First-principles data

Compound, Space group, System, experiment, Method, Result
Zr6RuBi2, "P-62m, No. 189", element: Ru, -, "PBEsol, harmonic", "ω_upper/ω_lower for the first phonon band gap (PBEsol, 1 if none) 1.12; harmonic ZPVE at the GGA-PBEsol level 24.2 meV per atom; vibrational contribution to the entropy at T = 298 K from DFT-PBEsol 350.1 J/(mol K); PBEsol ruthenium phonon band center 112 cm⁻¹; PBEsol ⟨F⟩ of Ru 88 N/m; one-dimensional root mean square displacement of ruthenium atoms at 0 K (PBEsol) 0.043 Å"
LuBi2O4Cl, P4/mmm, -, -, "PET-MAD, harmonic (on a structure that the potential relaxed and DFT didn't)", "first phononic band gap edge ratio from a machine-learned interatomic potential (upper/lower, 1 when there is no gap) 1; zero-point energy from a machine-learned potential 47.0 meV per atom; MLIP vibrational entropy S_vib at 298 K 224.8 J/(mol K); harmonic vibrational heat capacity at T = 298 K using a machine-learning force field (MLFF) 171.2 J/(mol K)"
SrPt3P, "I4mm, No. 107", -, "SrPt3P (P4/nmm): Sommerfeld coefficient = 12.7 mJ/(mol K²) (polycrystal, specific heat)", PBEsol with the coupling to phonons, linear specific heat coefficient 17.30 mJ/(mol K²)
Ca2TeS, "P4/mmm, No. 123", -, -, PET-OMAD-S (machine-learned potential), direction-averaged CLTE at 300 K 22.97 ×10⁻⁶ K⁻¹; overall Grueneisen parameter (T = 300 K) 2.217; molar heat capacity at constant pressure and 300 K 99.44 J/(mol K); third-law entropy at 298.15 K 147.00 J/(mol K)